Within Boltzmann equation in r²SCAN, SrCaCo2N2 in #123 (temperature: 300) (remark: without scattering by spins) is found to have a mean lattice thermal conductivity at 300 K by the Boltzmann equation in r2SCAN of 26.78 W/(m K), a lattice thermal conductivity in r2SCAN at 300 K in the worst direction of 8.09 W/(m K) and a ratio of the lattice thermal conductivity in r2SCAN at 300 K in the best direction to that in the worst of 7.9.
Within Boltzmann equation in r²SCAN+rVV10, K3InSb2 in #72 (temperature: 300) is found to have a mean lattice thermal conductivity at 300 K by the Boltzmann equation in r2SCAN of 0.64 W/(m K), a lattice thermal conductivity in its worst direction at 300 K by the Boltzmann equation in r2SCAN of 0.50 W/(m K), a ratio of the best direction's lattice thermal conductivity to the worst's at 300 K by the Boltzmann equation in r2SCAN of 1.44, a mean width of the phonons, as a share of their frequency, in r2SCAN with dispersion forces at 300 K of 4.4 % and a share of the lattice thermal conductivity that is tunnelling between modes in r2SCAN with dispersion forces at 300 K of 20 %.
Within Boltzmann equation in r²SCAN, InAl(BO3)2 in #148 (temperature: 300) is found to have a mean lattice thermal conductivity at 300 K by the Boltzmann equation in r2SCAN of 18.85 W/(m K), a lattice thermal conductivity in r2SCAN at 300 K in the worst direction of 16.7 W/(m K), a ratio of the best direction's lattice thermal conductivity to the worst's at 300 K by the Boltzmann equation in r2SCAN of 1.19, a mean width of the phonons, as a share of their frequency, at 300 K by the Boltzmann equation in r2SCAN of 0.82 % and a share of the lattice thermal conductivity that is tunnelling between modes at 300 K by the Boltzmann equation in r2SCAN of 1.54 %.
CaYB3O7 in #35 (temperature: 300) was studied in Boltzmann equation in r²SCAN, where its mean lattice thermal conductivity at 300 K by the Boltzmann equation in r2SCAN equals 11.95 W/(m K), its lattice thermal conductivity in r2SCAN at 300 K in the worst direction equals 10.7 W/(m K), its ratio of the best direction's lattice thermal conductivity to the worst's at 300 K by the Boltzmann equation in r2SCAN equals 1.20, its mean width of the phonons, as a share of their frequency, at 300 K by the Boltzmann equation in r2SCAN equals 1.11 % and its share of the lattice thermal conductivity that is tunnelling between modes at 300 K by the Boltzmann equation in r2SCAN equals 5.19 %.
InAsSe in #2 (temperature: 300) was studied in Boltzmann equation in r²SCAN+rVV10, where its mean lattice thermal conductivity at 300 K by the Boltzmann equation in r2SCAN equals 2.77 W/(m K), its lattice thermal conductivity in its worst direction at 300 K by the Boltzmann equation in r2SCAN equals 0.82 W/(m K), its ratio of the best direction's lattice thermal conductivity to the worst's at 300 K by the Boltzmann equation in r2SCAN equals 4.67, its mean width of the phonons, as a share of their frequency, at 300 K by the Boltzmann equation in r2SCAN equals 1.00 % and its share of the lattice thermal conductivity that is tunnelling between modes at 300 K by the Boltzmann equation in r2SCAN equals 4.00 %.
KGaGeAs2 in #160 (temperature: 300) was studied in Boltzmann equation in r²SCAN+rVV10, where its mean lattice thermal conductivity at 300 K by the Boltzmann equation in r2SCAN equals 6.38 W/(m K), its lattice thermal conductivity in r2SCAN with dispersion forces at 300 K in the worst direction equals 3.64 W/(m K), its ratio of the lattice thermal conductivity in r2SCAN with dispersion forces at 300 K in the best direction to that in the worst equals 2.1, its mean width of the phonons, as a share of their frequency, in r2SCAN with dispersion forces at 300 K equals 1.1 % and its share of the lattice thermal conductivity that is tunnelling between modes at 300 K by the Boltzmann equation in r2SCAN equals 1.55 %.
Within Boltzmann equation in r²SCAN, BeSi4O9 in #66 (temperature: 300) is found to have a mean lattice thermal conductivity at 300 K by the Boltzmann equation in r2SCAN of 6.65 W/(m K), a lattice thermal conductivity in r2SCAN at 300 K in the worst direction of 5.59 W/(m K), a ratio of the lattice thermal conductivity in r2SCAN at 300 K in the best direction to that in the worst of 1.4, a mean width of the phonons, as a share of their frequency, in r2SCAN at 300 K of 1.7 % and a share of the lattice thermal conductivity that is tunnelling between modes at 300 K by the Boltzmann equation in r2SCAN of 13.83 %.
TlCdAsSe3 in #31 (temperature: 300) was studied in Boltzmann equation in r²SCAN+rVV10, where its mean lattice thermal conductivity at 300 K by the Boltzmann equation in r2SCAN equals 0.42 W/(m K), its lattice thermal conductivity in its worst direction at 300 K by the Boltzmann equation in r2SCAN equals 0.37 W/(m K), its ratio of the best direction's lattice thermal conductivity to the worst's at 300 K by the Boltzmann equation in r2SCAN equals 1.18, its mean width of the phonons, as a share of their frequency, in r2SCAN with dispersion forces at 300 K equals 4.9 % and its share of the lattice thermal conductivity that is tunnelling between modes in r2SCAN with dispersion forces at 300 K equals 31 %.